Calculated properties

According to HSE06, NdPaC2 (R-3m) (remark: 4f levels left out) has a calculated minimum direct band gap of 0.10 eV.
According to HSE06, KLi2Bi (Pmmn) has an E<sub>form</sub> of -0.58 eV per atom.
According to r²SCAN, CuFr<sub>2</sub>F<sub>6</sub> (#139) has a Cu-projected spin moment magnitude from a calculation with spin-orbit coupling of 0.52 μB and a net spin moment with SOC of 1.00 μB per formula unit.
At the HSE06 level, Ga3Al2NP4 (Cm) shows a lattice parameter a of 12.32 Å, a unit-cell edge length b of 3.737 Å, a c-axis lattice parameter of 9.137 Å, a mass density of 3.655 g cm⁻³, a ⟨d<sub>NN</sub>⟩ of 2.192 Å and a conventional-cell β of 120.0 degrees.
At the r²SCAN level, Pd<sub>23</sub>FeSb<sub>12</sub>Te<sub>12</sub> (#146) shows a bulk modulus K of 105 GPa.
According to r2SCAN+SOC, KRuF6 (R-3m) has a MAE density of -0.51 MJ/m³ and an E<sub>MAE</sub> of -0.38 meV per magnetic atom.
At the r2SCAN with HSE06 band edges level, a Mg vacancy defect (Vac<sub>Mg</sub>) in Mg<sub>2</sub>SrN<sub>2</sub> (#164) shows a number of unpaired spins in charge state -1 of 1 and a number of unpaired spins in charge state -2 of 0.00.
According to r²SCAN, Y2CoIn (P4/mmm) has an imaginary part of the interband dielectric function at 3 eV of 19 and an imaginary part of the interband dielectric function at 5 eV of 7.0.
At the r2SCAN+U+rVV10 level, Mn<sub>2</sub>TlKCl<sub>6</sub> (#15) shows an electron density-of-states effective mass of 4.0 m₀, an effective conduction band density of states (300 K) of 2e+20 cm⁻³, an energy offset of the next same-spin conduction band of 0.04 eV, a hole effective mass of 14 m₀, a density of states effective mass of holes of 9.2 m₀ and a valence band effective density of states N<sub>v</sub> at 300 K of 7.1e+20 cm⁻³.
According to r2SCAN+rVV10, TlSn2Br5 (I4/mcm) has a mass density of 5.70 g cm⁻³, a signed distance to the hull of all other phases (positive above) of -17 meV/atom and an energy of cohesion of 2.97 eV per atom.
At the r²SCAN level, the (001) surface plane of WCaB<sub>3</sub> (#11) (Ca termination above W) shows a WF of 3.38 eV.
At the MACE-MPA-0 (machine-learned potential) level, Al<sub>4</sub>NbSc (#216) shows an E<sub>form</sub> of -0.40 eV per atom.
According to r2SCAN+rVV10, the Al(001)/Ta-ended aluminium diboride-type TaB<sub>2</sub>(0001) interface has a separation work of 4.46 J/m², an effective work of adhesion min(W<sub>sep</sub>, 2γ_metal) of 2.39 J/m², a θ<sub>c</sub> of 0 degrees and a metal–substrate distance of 2.19 Å.
According to r²SCAN, Co2Hf2NbN5 (Cmc21) has a site magnetic moment (max.) of 1.93 μB, a volume magnetization μ<sub>0M</sub> of 0.00 T and an energetic preference for ferromagnetism over the lowest-lying alternative ordering of -43 meV per magnetic atom.
At the r²SCAN level, Al<sub>2</sub>Au<sub>2</sub>Dy (#129) shows an optical absorption per unit volume of a small spherical particle in water between 400 and 700 nm of 24 μm²/μm³ and an optical absorption per unit volume of a small spherical particle in water between 700 and 1350 nm of 5.4 μm²/μm³.
According to r²SCAN, SrPt2 (Fd-3m) has a real permittivity ε′ at 633 nm of -9.4 and an ε″(633 nm) of 19.
According to GGA-PBEsol, AcKPH (#129) has an E<sub>form</sub> of -0.68 eV per atom.
At the r2SCAN+rVV10 level, CuK<sub>2</sub>RbCs<sub>2</sub>Sb<sub>2</sub> (#166) shows an electron eff. mass (ab plane) of 0.28 m₀ and a c-axis electron effective mass of 0.20 m₀.
At the r2SCAN+rVV10 level, RbKH2Br4 (I422) shows an electric field gradient (EFG) V<sub>zz</sub> at bromine nuclei of 26.5 ×10²¹ V/m², a bromine electric field gradient (EFG) asymmetry parameter of 0.10, an unsigned quadrupole coupling constant (QCC) of Br of 198 MHz and a highest NQR transition frequency for Br of 99.2 MHz.
At the HSE06 level, Cu<sub>2</sub>SrSe<sub>2</sub> (#62) shows a calculated minimum direct band gap of 1.52 eV and a calculated fundamental gap including spin–orbit effects of 1.48 eV.
At the r²SCAN level, β-Y2NCl3 (C2/m) shows an yttrium phonon band centre of 171 cm⁻¹, a nitrogen phonon band centre of 475 cm⁻¹ and a chlorine phonon band centre of 180 cm⁻¹.
At the r2SCAN+rVV10 level, Rb2Y2US6 (C2/m) shows a net spin moment of 0.00 μB/atom.
According to r²SCAN, the (110) surface plane of cadmium fluoride (#136) (10.8 Å thick film) has a surface formation energy of 0.53 J/m².
At the r2SCAN+rVV10 shifted to the HSE06 gap level, GaInSeS<sub>2</sub> (#36) shows a RI (long-wavelength limit) of 2.56, an electronic dielectric constant of 6.55, a real refractive index (589 nm) of 2.75, a double refraction at long wavelengths of 0.095, a birefringence at 589 nm of 0.092 and a photon energy at which the direct absorption coefficient reaches 1 μm⁻¹ of 2.59 eV.
At the r²SCAN level, MnPd14Te (Amm2) shows a cell volume per atom of 15.3 Å³/atom.
According to r²SCAN, Au<sub>3</sub>Pd<sub>2</sub>Mn (#70) has an unsigned quadrupole coupling constant (QCC) of Pd of 39.6 MHz and a highest NQR transition frequency for Pd of 11.7 MHz.
At the r2SCAN+rVV10 level, LiUSb2S6 (P21/c) shows an E above hull of 65 meV/atom, an energy of cohesion of 4.05 eV per atom, a mass density of 4.70 g cm⁻³ and a ΔE<sub>f</sub> with SOC of -0.890 eV per atom.
At the SevenNet-0 (machine-learned potential) level, Cs2K2ZnBiSb (R3m) shows a cell volume per atom of 51.6 Å³/atom.
According to r2SCAN+rVV10, C<sub>14</sub>H<sub>10</sub>N<sub>2</sub>Se (#15) has a conduction-band effective mass of 9.20 m₀.
At the r2SCAN+rVV10 shifted to the HSE06 gap level, RaLiP (#62) shows a calculated energy difference ΔE (absorption onset minus band gap) of 0.28 eV, a photon energy at which the direct absorption coefficient reaches 10 μm⁻¹ of 2.09 eV, an α<sub>dir</sub>(589 nm) of 11 per μm and an ideal solar conversion efficiency of a 0.5 micron thick PV cell without phonon-assisted absorption of 22.0 %.
According to r2SCAN+U, potassium hexafluoromanganate(IV) (#225) has a net spin moment of 0.00 μB/atom.
According to r²SCAN, Ir6Ge (R-3) has a net spin moment of 0.00 μB/atom.